Computed values

At the r2SCAN+rVV10 level, KAgZrTeSe2 (#11) shows a real part ε1 of the complex permittivity for 633 nm light of 12 and an imaginary part of the dielectric constant at a wavelength of 633 nm of 3.3. According to r2SCAN, Hf2VAl (#123) has a real part ε1 of the complex permittivity for 633 nm light of 10 and an imaginary part of the dielectric constant at a wavelength of 633 nm of 23. According to r2SCAN, ABW-type RbAlSiO4 has a hole effective mass along the a axis of 2.0 m_0, a hole effective mass along [010] of 4.8 m_0 and a mh* along c of 22 m_0. According to r2SCAN, Ti4InAsN2 (#187) has an Im ε_inter at ħω = 0.5 eV of 71, an Im ε_inter at ħω = 0.75 eV of 43, an Im ε_inter at ħω = 1 eV of 34, an Im ε_inter at ħω = 1.25 eV of 28, an Im ε_inter at ħω = 1.5 eV of 24 and an Im ε_inter at ħω = 2 eV of 20.